* Fe2 V5 (C2/m, monoclinic): r2SCAN meta-GGA average Bader charge of V 0.39 e, average Bader charge of Fe -0.98 e
* Ba1 Ce1 Se4 Tl2 (P2/m, monoclinic): r2SCAN+rVV10 shifted to the HSE06 gap refractive index n in the crystallographic c direction at λ = 589 nm 2.61, RI (589 nm, ⊥ bc plane) 3.04, index of refraction along b at a wavelength of 589 nm 3.09
* Ga1 In1 O4 Zn1 (P2/m, monoclinic), vacancy-N pair (V_O–N_O), alloy in an ordered configuration: PBE0 (remark: the host may rearrange around N_O–v_O(+7); N_O–v_O(+7) may not be converged; N_O(+5) may not be converged) binding energy for N_O••••• + V_O•• -> (N_O–V_O)••••••• (isolated defects minus complex) -1.72 eV
* F1 Na5 Nd4 O16 Si4 (I4̄, tetragonal): r2SCAN meta-GGA rms displacement of Na along c at 298 K 0.168 Å, u_rms,⊥c(Na, 298 K) 0.126 Å, rms displacement of Nd along c at 298 K 0.077 Å, u_rms,⊥c(Nd, 298 K) 0.068 Å, rms displacement of Si along c at 298 K 0.066 Å, u_rms,⊥c(Si, 298 K) 0.074 Å
* Np1 O6 S1 (P2₁/c, monoclinic): r2SCAN+U O 2p orbital occupancy per atom 4.6, centroid of the occupied O 2p PDOS (E_VBM = 0) -2.80 eV
* ZnAl2S4 (P-42m): r2SCAN meta-GGA bulk modulus K 59 GPa
* Y6P2TeSe3 (C2/m): r2SCAN meta-GGA 400–700 nm absorption cross section per volume of a sphere in water in the small-particle limit 19 μm²/μm³, 700–1350 nm absorption cross section per volume of a sphere in water in the small-particle limit 18 μm²/μm³
* Ir1 Ni4 Pt4 (I4/mmm, tetragonal): r2SCAN meta-GGA volume dependence of the magnetic moment, ∂ln m/∂ln V 0.98, inverse volume compressibility 243 GPa